[PBEsol] GaAl5As4Sb2 (P2), neutral arsenic vacancy (VAs) (site 1 of 3), 24-atom host supercell, chemical potentials taken from the elemental phases: formation energy = 3.42 eV
[N12] Mo2CrIr5 (Amm2), neutral iridium vacancy (VIr) (site 3 of 3), 32-atom host supercell, chemical potentials taken from the elemental phases (remark: doubtful: it includes the strain energy of another functional's geometry): formation energy = 3.76 eV
[HSE06] ordered YSc1.5Al0.5N3 (C2), neutral aluminum vacancy (VAl), 48-atom host supercell, chemical potentials taken from the elemental phases (remark: doubtful: it includes the strain energy of another functional's geometry): formation energy = 8.02 eV
[r2SCAN+SOC] ScHf3Ir12 (P4/mmm), neutral Ir vacancy (site 3 of 5), 32-atom cell, from the pure elements (remark: doubtful: it includes the strain energy of another functional's geometry): formation energy = 2.82 eV
[HSE06] Y2TeSe (P4mm), neutral Se vacancy, 32-atom cell, from the pure elements (remark: doubtful: it includes the strain energy of another functional's geometry): formation energy = 4.11 eV
[PET-OMat-S (machine-learned potential)] HfIr6Ga5 (Immm), neutral iridium-on-gallium antisite defect (IrGa) (next to 6 Ga and 8 Ir), 24-atom host supercell, chemical potentials taken from the elemental phases: formation energy = 1.30 eV
[r2SCAN] Hg2AsCl2 (C2/m), neutral arsenic vacancy (VAs) (site 2 of 2), 40-atom host supercell, chemical potentials taken from the elemental phases: formation energy = 1.97 eV
[r2SCAN] Zr4C2BiP (P-6m2), neutral phosphorus vacancy (VP), under phosphorus-rich conditions: formation energy = 2.84 eV
[r2SCAN] Y8NSe3S3 (R-3m), neutral sulfur-on-selenium antisite defect (SSe), 30-atom host supercell, chemical potentials taken from the elemental phases: formation energy = -0.52 eV
[LDA] MgPb3Sn2Se6 (P3m1), neutral lead-on-selenium antisite defect (PbSe) (site 6 of 6), 36-atom host supercell, chemical potentials taken from the elemental phases (remark: doubtful: it includes the strain energy of another functional's geometry): formation energy = 3.13 eV
[r2SCAN+rVV10] BaGa2Si2 (Cmcm), neutral gallium vacancy (VGa), 30-atom host supercell, chemical potentials taken from the elemental phases: formation energy = 2.07 eV
[PET-MAD-S 1.6+D3(BJ) (machine-learned potential)] filled skutterudite ThRu4P12, neutral phosphorus vacancy (VP), 34-atom host supercell, chemical potentials taken from the elemental phases: formation energy = 3.27 eV